First-principles data

cubic yttrium monoselenide (100)/hexagonal manganese antimonide (10-10) interface | r2SCAN+rVV10 | work of separation per unit area 1.06 J m⁻² | shortest distance across the interface 3.05 Å | contact potential -1.77 eV